{"compound": "Ba3Sr2InAl5", "space_group": "P-6m2", "method": "DFT (r2SCAN)", "volume scaling exponent of the magnetic moment": 5.43, "bulk modulus of elasticity [GPa]": 31.0}
{"compound": "rhombohedral Ba7V4O17", "space_group": "R-3m", "method": "DFT (r2SCAN)", "atomic volume [Å3/atom]": 18.2}
{"compound": "monoclinic Cu2ZnGeTeS3", "space_group": "Cm", "method": "GW (G₀W₀@r2SCAN)", "QP weight at the VBM": 0.70, "quasiparticle weight at the conduction band minimum": 0.74}
{"compound": "wurtzite MgTe", "system": "phosphorus-for-magnesium substitution (P_{Mg}), 1 of 24 replaced", "method": "hybrid DFT (HSE06)", "remark": "doubtful: it includes the strain energy of another functional's geometry", "substitutional energy [eV]": 4.36}
{"compound": "cubic BaNi4Bi12", "space_group": "Im-3", "method": "r2SCAN+rVV10", "Re(ε) at 633 nm": -9.9, "imaginary permittivity ε″ at 633 nm": 24}
{"compound": "tetragonal HfN2", "space_group": "I4/mcm", "method": "DFT (r2SCAN)", "magnetic moment per atom [μ_B/atom]": 0.00}
{"compound": "SrSbO2Br", "space_group": "P21/m", "method": "optB88-vdW", "direction-averaged hole mass m_h (harmonic mean) [m₀]": 1.035}
{"compound": "Rb2BaPu3O12", "space_group": "R-3m", "method": "DFT (r2SCAN)", "in-plane electron effective mass m*_ab [m₀]": 6.1}
{"compound": "trigonal Y5VB6C3", "space_group": "P3m1", "method": "DFT (r2SCAN)", "modulus of rigidity (G) [GPa]": 123, "tensile modulus [GPa]": 295}
{"compound": "trigonal ordered Sr0.5Ca0.5AuBi", "space_group": "P-3m1", "method": "r2SCAN+rVV10", "ω_p [eV]": 1.51, "Fermi-surface rms average of v_F [×10⁵ m/s]": 6.13, "electrical resistivity times electron MFP [×10⁻¹⁶ Ω m²]": 147, "smallest intraband plasma frequency [eV]": 0.64, "maximum Drude plasma frequency [eV]": 1.80, "resistivity–mean free path product along the best axis [×10⁻¹⁶ Ω m²]": 107}
{"compound": "orthorhombic Ni6Zn5Si", "space_group": "Immm", "method": "DFT (r2SCAN)", "C44 [GPa]": 119, "C55 [GPa]": 73.7, "C66 [GPa]": 105}
{"compound": "3R-ZrCl2", "space_group": "R3m", "method": "BEEF-vdW", "calculated minimum vertical gap between the valence and conduction bands [eV]": 1.47}
{"compound": "C26H16N6", "space_group": "P-1", "method": "r2SCAN+rVV10", "K_0 [GPa]": 12}
{"compound": "monoclinic SnTeO4", "space_group": "C2/c", "method": "r2SCAN+rVV10", "atomic volume [Å3/atom]": 12.2}
{"compound": "tetragonal CoCuIn", "space_group": "I4mm", "system": "at 8 gigapascals", "method": "PBEsol+DMFT", "largest paramagnetic-state d-shell local moment at long times [μ_B]": 0.391, "instantaneous d-shell moment (maximum over sites) [μ_B]": 1.436, "quasiparticle mass enhancement factor m*/m_b": 1.628}
{"compound": "tetragonal Fe2IrZn", "space_group": "P4/mmm", "method": "DFT (r2SCAN)", "σ_abs/V for a small spherical nanoparticle in water at λ = 400–700 nm [μm²/μm³]": 14, "σ_abs/V for a small spherical nanoparticle in water at λ = 700–1350 nm [μm²/μm³]": 3.8}
{"compound": "MnZn12", "space_group": "Im-3", "method": "HSE12s", "calculated E_gap [eV]": 0.00}
{"compound": "hexagonal Ni5Ir", "space_group": "P-62m", "method": "DFT (r2SCAN)", "average on-site harmonic force constant for nickel [N/m]": 145, "average on-site harmonic force constant for iridium [N/m]": 245}
{"compound": "tetragonal BaSr3Ni", "space_group": "I4mm", "method": "r2SCAN+rVV10", "σ_abs/V for a small spherical nanoparticle in water at λ = 400–700 nm [μm²/μm³]": 40, "σ_abs/V for a small spherical nanoparticle in water at λ = 700–1350 nm [μm²/μm³]": 7.7}
{"compound": "tetragonal W3Cr2", "space_group": "P4/mmm", "method": "DFT (r2SCAN)", "K_0 [GPa]": 295}
{"compound": "Cu(111)/RbTmO2(0001) interface", "method": "r2SCAN+rVV10", "remark": "this method failed a lab check: work of separation", "ideal work of separation [J/m^2]": 0.469}
{"compound": "alpha-CaSiO3", "space_group": "C2/c", "system": "oxygen vacancy (V_{O}), Wyckoff site 8f, x = 0.15, y = 0.15, z = 0.19", "method": "r2SCAN with HSE06 band edges", "remark": "further charges may be stable", "number of unpaired electrons (q = +2)": 0.00, "number of unpaired electrons (q = +1)": 1, "number of unpaired electrons (q = 0)": 0.00}
{"compound": "Ti5Ta2Nb4", "space_group": "C2/m", "method": "DFT (r2SCAN)", "density of states at the Fermi energy [per eV per atom]": 1.45}
{"compound": "orthorhombic K2SmMoO4(PO4)", "space_group": "Ibca", "system": "for T = 300 K", "method": "DFT (r2SCAN)", "third- to second-order force ratio F_3/F_2 in percent at classical thermal displacements": 14}
{"compound": "orthorhombic MgBeO2", "space_group": "Pna21", "method": "DFT (r2SCAN)", "dν/dP of the highest-wavenumber mode [cm-1/GPa]": 5.3, "mode Grüneisen parameter γ of the highest optical phonon": 1.03, "minimum phonon Gruneisen parameter with a low-frequency cutoff of 50 cm-1": -0.29, "bulk modulus [GPa]": 166}
{"compound": "MoReSi", "space_group": "P-62m", "method": "BEEF-vdW", "formation energy from the elements [eV per atom]": -0.21}
{"compound": "YPt2(111)/KNdTe2(0001) interface", "method": "r2SCAN+rVV10", "shortest film–substrate distance [angstrom]": 3.00, "interfacial dipole shift [eV]": 1.88}
{"compound": "vacancy-ordered double perovskite Cs2SnCl6", "system": "conduction-band electrons", "method": "HSE06 with spin–orbit coupling", "S (300 K, doping 1e+18 cm⁻³) [μV/K]": -412, "S (300 K, doping 1e+19 cm⁻³) [μV/K]": -221, "S (300 K, doping 1e+20 cm⁻³) [μV/K]": -74}
{"compound": "tetragonal ordered Mg0.8Zn0.2O", "space_group": "I4/mmm", "system": "(001) biaxial strain, ε = +1.2%", "method": "PET-OMat-S+D3(BJ) (machine-learned potential)", "elastic strain energy [meV atom⁻¹]": 2.581, "average of the two in-plane principal stresses (tension taken as positive) [GPa]": 3.527}
{"compound": "tetragonal ordered NiGa0.25Al0.75", "space_group": "P4/mmm", "method": "DFT (r2SCAN)", "Re(ε) at 633 nm": 1.4, "imaginary permittivity ε″ at 633 nm": 6.6}
{"compound": "orthorhombic ZnNiSnO(PO4)2", "space_group": "Pnma", "method": "r2SCAN+U", "magnitude of the Ni spin magnetic moment with spin-orbit coupling [μ_B]": 1.73, "total spin mag. moment incl. SO coupling [μB per formula unit]": 2.00}
{"compound": "brucite (Mg(OH)2)", "method": "r2SCAN+rVV10", "mean net atomic charge of Mg from Bader analysis [e]": 1.76, "mean net atomic charge of O from Bader analysis [e]": -1.45, "mean net atomic charge of H from Bader analysis [e]": 0.57}